Calculated properties

## SnI3 (C2/m)
r2SCAN+D3(BJ) results
average distance from the I site to the atoms in its nearest-neighbour shell: 2.691 angstrom